monoclinic Te2S (space group C2, No. 5) | r2SCAN meta-GGA | conventional cell volume (6 atoms): 192.5 Å³
tetragonal RhYPO (space group P4/nmm, No. 129) | DFT (PBEsol) | conventional cell volume (8 atoms): 120.9 Å³ | volume per atom: 15.11 Å³
rhombohedral AlCdSbS (space group R3m, No. 160) | MACE-MPA-0+D3(BJ) (machine-learned potential) | conventional cell volume (hexagonal axes): 320.8 Å³ | number of formula units Z: 3
CsCl-type IrLu | PET-OMAD-S (machine-learned potential) | conventional cell volume: 36.50 Å³ | number of atoms in the cell: 2 | volume per atom: 18.25 Å³
CdClF (space group P4/nmm) | r2SCAN meta-GGA | conventional cell volume: 103.3 Å³ | number of atoms in the cell: 6
Li2CuCo2O6 (space group C2/m) | r2SCAN+U | conventional cell volume: 196.0 Å³ | number of atoms in the cell: 22 | volume per atom: 8.910 Å³
orthorhombic AuKRbP (space group Ama2, No. 40) | MACE-MPA-0 (machine-learned potential) (remark: doubtful: it relaxed to a cell whose proportions differ from the given one's by over 8%) | conventional cell volume (16 atoms): 495.7 Å³
Sc2SbTe (space group P4/mmm) | rSCAN | conventional cell volume (Z = 1): 101.3 Å³
Pr2Pt4Zn3 (space group Cmce) | r2SCAN+rVV10 | conventional cell volume (36 atoms): 658.4 Å³
Ba2YTaO6 (space group I4/m) | HSE06 hybrid DFT | conventional cell volume (20 atoms): 300.0 Å³ | volume per atom: 15.00 Å³
tetragonal TcNbPbKO6 (space group P4/nmm, No. 129) | r2SCAN+rVV10 | conventional cell volume: 252.4 Å³ | number of atoms in the cell: 20
Ag3Bi3SnSe8 (space group R-3m) | r2SCAN+rVV10 | conventional cell volume (hexagonal axes, Z = 3): 1148 Å³
orthorhombic MnCo5Fe6 (space group Pmmm, No. 47) | DFT (PBEsol) | conventional cell volume: 131.7 Å³ | number of atoms in the cell: 12
trigonal GaSb3As4 (space group P-3m1, No. 164) | DFT (PBEsol) | conventional cell volume (8 atoms): 183.4 Å³ | volume per atom: 22.92 Å³
orthorhombic InSb (space group Cmcm, No. 63) | SevenNet-0 (machine-learned potential) (remark: doubtful) | conventional cell volume (24 atoms): 720.4 Å³ | volume per atom: 30.02 Å³
rhombohedral ZrCeSr2O6 (space group R3, No. 146) | r2SCAN meta-GGA | conventional cell volume (hexagonal axes): 475.8 Å³ | number of formula units Z: 3 | volume per atom: 15.86 Å³
hexagonal Pt2TeSe (space group P-6m2, No. 187) | mBEEF | conventional cell volume: 78.10 Å³ | number of atoms in the cell: 4
orthorhombic GaBa2Si3 (space group Pmm2, No. 25) | PET-OMAD-S (machine-learned potential) | conventional cell volume: 150.6 Å³ | number of formula units Z: 1
orthorhombic Ti3TaSi4 (space group Pmmm, No. 47) | PET-OMat-S (machine-learned potential) | conventional cell volume: 120.3 Å³ | number of formula units Z: 1
rhombohedral SnAuPd (space group R3m, No. 160) | PET-OMat-S (machine-learned potential) | conventional cell volume (hexagonal axes, 9 atoms): 191.0 Å³
monoclinic Sb5Se5S2 (space group C2/m, No. 12) | r2SCAN+rVV10 | conventional cell volume (24 atoms): 648.5 Å³
cubic antiperovskite Ca3NP | DFT (PBEsol) | conventional cell volume (5 atoms): 102.0 Å³
orthorhombic PbCu2BeTe4 (space group Fmm2, No. 42) | DFT (PBEsol) | conventional cell volume: 864.9 Å³ | number of formula units Z: 4
trirutile Fe2TeO6 | r2SCAN+U+rVV10 | conventional cell volume (Z = 2): 193.1 Å³
Mg4CuIn (space group C2/c) | r2SCAN meta-GGA | conventional cell volume: 496.9 Å³ | number of atoms in the cell: 24 | volume per atom: 20.70 Å³
MnIrBr6 (space group R-3) | PET-OMat-S (machine-learned potential) | conventional cell volume (hexagonal axes): 629.0 Å³ | number of formula units Z: 3
rhombohedral Cd5S4Se (space group R3m, No. 160) | Stillinger-Weber (force field) | conventional cell volume (hexagonal axes, 30 atoms): 761.7 Å³ | volume per atom: 25.39 Å³
Ca2LaAl9 (space group R-3m) | DFT-LDA | conventional cell volume (hexagonal axes, 36 atoms): 708.2 Å³
monoclinic Li2MoO6Te (space group P2_1/c, No. 14) | r2SCAN+D4 | conventional cell volume (40 atoms): 480.8 Å³
tetragonal MnRb2Cl4 (space group I4/mmm, No. 139) | PET-OMat-S (machine-learned potential) (remark: not the ground state) | conventional cell volume: 426.6 Å³ | number of atoms in the cell: 14
rhombohedral VCrLiF6 (space group R3, No. 146) | DFT (PBE) | conventional cell volume (hexagonal axes): 322.9 Å³ | number of atoms in the cell: 27
Ca2Ni3CuSiGe (space group P3m1) | r2SCAN+rVV10 | conventional cell volume (8 atoms): 137.0 Å³